tetragonal Zr2Ru5GeSi2 (P4/mbm), 99Ru nuclear gamma resonance (NGR) spectrum | r2SCAN | mean isomer shift against Ru metal -0.40 mm/s
monoclinic Ni3As2Se2 (C2/m) | r2SCAN | colour CIELAB (L*) 81 | colour CIELAB (a*) 0.00 | colour CIELAB (b*) 6 | colour CIELAB (C*) 6
ZrS2 (R-3m), at 300 K | r2SCAN+rVV10 | frequency below which heat is carried (50%) 51 cm-1 | frequency below which heat is carried (90%) 149 cm-1
zinc oxide (ZnO) | BEEF-vdW | calculated band gap 0.89 eV [experiment: band gap = 3.37 eV (wurtzite, bulk)]
rhombohedral Fe4Be21B3 (R-3m) | r2SCAN | density 3.41 g/cm³ | energy above competing phases 27 meV/atom | cohesive energy 4.27 eV/atom | states at Fermi level 0.14 per eV per atom
orthorhombic Ba2InGaO5 (Imma), nitrogen at the oxygen position, 4c lattice site at (0.25, 0.25, 0.25) in reduced coordinates | r2SCAN with HSE06 band edges | emission width at 300 K (electron capture at charge 0) 0.59 eV
BaCu2As2 (I4/mmm), (103) surface, ending in Cu over As | r2SCAN | tensile surface stress averaged over directions 0.4 N/m
trigonal potassium hexafluorogermanate, hole carriers | HSE06 + spin-orbit coupling (remark: The holes are so heavy that they may hop rather than move in bands, which the calculation assumes) | Seebeck coefficient at 300 K (doping 1e+18 per cm³) 887 μV/K | Seebeck coefficient at 300 K (doping 1e+19 per cm³) 689 μV/K | Seebeck coefficient at 300 K (doping 1e+20 per cm³) 490 μV/K | Seebeck coefficient at 300 K (doping 1e+21 per cm³) 292 μV/K